compound  symmetry  functional  remark  result
Cu<sub>2</sub>MgSiSe<sub>4</sub>  I-42m, No. 121  r2SCAN meta-GGA  signs depend on the cell's orientation  lattice-mediated part of the Pockels coefficient r<sub>41</sub> 0.32 pm/V; lattice-mediated part of the Pockels coefficient r<sub>63</sub> -0.20 pm/V
Ag<sub>2</sub>SiTe<sub>2</sub>Se  Cmc2<sub>1</sub>, No. 36  r²SCAN and r²SCAN+rVV10  signs depend on the cell's orientation  lattice-mediated part of the Pockels coefficient r<sub>51</sub> 1.49 pm/V; lattice-mediated part of the Pockels coefficient r<sub>13</sub> 0.67 pm/V; lattice-mediated part of the Pockels coefficient r<sub>23</sub> 1.10 pm/V; lattice-mediated part of the Pockels coefficient r<sub>42</sub> 0.92 pm/V; lattice-mediated part of the Pockels coefficient r<sub>33</sub> -1.03 pm/V
Mg<sub>3</sub>InGaO<sub>6</sub>  R3m, No. 160  r2SCAN meta-GGA  signs depend on the cell's orientation  lattice-mediated part of the Pockels coefficient r<sub>33</sub> 1.22 pm/V; lattice-mediated part of the Pockels coefficient r<sub>22</sub> 0.10 pm/V; lattice-mediated part of the Pockels coefficient r<sub>51</sub> -0.10 pm/V; lattice-mediated part of the Pockels coefficient r<sub>13</sub> 0.13 pm/V
BaAg<sub>2</sub>HfS<sub>4</sub>  I222, No. 23  r²SCAN and r²SCAN+rVV10  signs depend on the cell's orientation  lattice-mediated part of the Pockels coefficient r<sub>52</sub> -3.87 pm/V; lattice-mediated part of the Pockels coefficient r<sub>41</sub> -2.67 pm/V; lattice-mediated part of the Pockels coefficient r<sub>63</sub> -2.59 pm/V
Sr<sub>2</sub>Ca<sub>2</sub>BiSbO  I4mm, No. 107  r²SCAN and r²SCAN+rVV10  signs depend on the cell's orientation  lattice-mediated part of the Pockels coefficient r<sub>13</sub> 1.17 pm/V; lattice-mediated part of the Pockels coefficient r<sub>51</sub> 0.09 pm/V; lattice-mediated part of the Pockels coefficient r<sub>33</sub> 0.24 pm/V
γ-LiIO<sub>3</sub>  -  r2SCAN meta-GGA  signs depend on the cell's orientation  lattice-mediated part of the Pockels coefficient r<sub>33</sub> 3.88 pm/V; lattice-mediated part of the Pockels coefficient r<sub>51</sub> 2.39 pm/V; lattice-mediated part of the Pockels coefficient r<sub>23</sub> 3.07 pm/V; lattice-mediated part of the Pockels coefficient r<sub>42</sub> 2.11 pm/V; lattice-mediated part of the Pockels coefficient r<sub>13</sub> 0.44 pm/V
Cd<sub>4</sub>OS<sub>3</sub>  Pmn2<sub>1</sub>, No. 31  r2SCAN meta-GGA  signs depend on the cell's orientation  lattice-mediated part of the Pockels coefficient r<sub>33</sub> 0.94 pm/V; lattice-mediated part of the Pockels coefficient r<sub>51</sub> -0.55 pm/V; lattice-mediated part of the Pockels coefficient r<sub>23</sub> -0.48 pm/V; lattice-mediated part of the Pockels coefficient r<sub>42</sub> -0.47 pm/V; lattice-mediated part of the Pockels coefficient r<sub>13</sub> -0.47 pm/V
Ga<sub>2</sub>Se<sub>2</sub>S  Cc, No. 9  r2SCAN meta-GGA  signs depend on the cell's orientation  lattice-mediated part of the Pockels coefficient r<sub>33</sub> 1.09 pm/V; lattice-mediated part of the Pockels coefficient r<sub>13</sub> -1.59 pm/V; lattice-mediated part of the Pockels coefficient r<sub>51</sub> -0.41 pm/V; lattice-mediated part of the Pockels coefficient r<sub>42</sub> -0.66 pm/V; lattice-mediated part of the Pockels coefficient r<sub>11</sub> 0.89 pm/V; lattice-mediated part of the Pockels coefficient r<sub>53</sub> 0.16 pm/V
AlAs<sub>3</sub>O<sub>9</sub>  Cc, No. 9  r2SCAN meta-GGA  signs depend on the cell's orientation  lattice-mediated part of the Pockels coefficient r<sub>11</sub> 0.49 pm/V; lattice-mediated part of the Pockels coefficient r<sub>42</sub> 0.27 pm/V; lattice-mediated part of the Pockels coefficient r<sub>23</sub> 0.25 pm/V; lattice-mediated part of the Pockels coefficient r<sub>13</sub> -0.27 pm/V; lattice-mediated part of the Pockels coefficient r<sub>33</sub> -0.09 pm/V; lattice-mediated part of the Pockels coefficient r<sub>31</sub> -0.07 pm/V
Ti2FeNiSb2  R3m  r2SCAN meta-GGA  signs depend on the cell's orientation  lattice-mediated part of the Pockels coefficient r<sub>33</sub> -0.08 pm/V; lattice-mediated part of the Pockels coefficient r<sub>13</sub> 0.84 pm/V; lattice-mediated part of the Pockels coefficient r<sub>22</sub> 0.81 pm/V; lattice-mediated part of the Pockels coefficient r<sub>51</sub> 0.58 pm/V
BaBe(PO<sub>4</sub>)F  Cc, No. 9  r2SCAN meta-GGA  signs depend on the cell's orientation  lattice-mediated part of the Pockels coefficient r<sub>33</sub> -2.12 pm/V; lattice-mediated part of the Pockels coefficient r<sub>53</sub> 1.38 pm/V; lattice-mediated part of the Pockels coefficient r<sub>23</sub> 1.49 pm/V; lattice-mediated part of the Pockels coefficient r<sub>62</sub> -1.07 pm/V; lattice-mediated part of the Pockels coefficient r<sub>21</sub> -0.80 pm/V; lattice-mediated part of the Pockels coefficient r<sub>31</sub> 0.97 pm/V
half-Heusler HfPdSn  F-43m, No. 216  r2SCAN meta-GGA  signs depend on the cell's orientation  lattice-mediated part of the Pockels coefficient r<sub>41</sub> -0.77 pm/V
CaBiO<sub>3</sub>  R3, No. 146  r2SCAN meta-GGA  signs depend on the cell's orientation  lattice-mediated part of the Pockels coefficient r<sub>33</sub> 11.9 pm/V; lattice-mediated part of the Pockels coefficient r<sub>13</sub> 8.09 pm/V; lattice-mediated part of the Pockels coefficient r<sub>51</sub> 3.44 pm/V; lattice-mediated part of the Pockels coefficient r<sub>22</sub> 1.78 pm/V; lattice-mediated part of the Pockels coefficient r<sub>11</sub> 0.49 pm/V; lattice-mediated part of the Pockels coefficient r<sub>41</sub> -0.92 pm/V
BaSrMgP2  Cmc21  r²SCAN and r²SCAN+rVV10  signs depend on the cell's orientation  lattice-mediated part of the Pockels coefficient r<sub>33</sub> 2.12 pm/V; lattice-mediated part of the Pockels coefficient r<sub>42</sub> -1.65 pm/V; lattice-mediated part of the Pockels coefficient r<sub>13</sub> -1.29 pm/V; lattice-mediated part of the Pockels coefficient r<sub>23</sub> -1.18 pm/V; lattice-mediated part of the Pockels coefficient r<sub>51</sub> -0.78 pm/V
BaGa<sub>2</sub>SiS<sub>6</sub>  P1, No. 1  r2SCAN meta-GGA  signs depend on the cell's orientation  lattice-mediated part of the Pockels coefficient r<sub>33</sub> -1.63 pm/V; lattice-mediated part of the Pockels coefficient r<sub>11</sub> -0.83 pm/V; lattice-mediated part of the Pockels coefficient r<sub>43</sub> 0.68 pm/V; lattice-mediated part of the Pockels coefficient r<sub>21</sub> 1.00 pm/V; lattice-mediated part of the Pockels coefficient r<sub>32</sub> 0.56 pm/V; lattice-mediated part of the Pockels coefficient r<sub>62</sub> 0.86 pm/V
Sm3AgSiS7  P63  r2SCAN meta-GGA  signs depend on the cell's orientation  lattice-mediated part of the Pockels coefficient r<sub>33</sub> 0.76 pm/V; lattice-mediated part of the Pockels coefficient r<sub>13</sub> -0.48 pm/V; lattice-mediated part of the Pockels coefficient r<sub>41</sub> 0.13 pm/V; lattice-mediated part of the Pockels coefficient r<sub>51</sub> 0.00 pm/V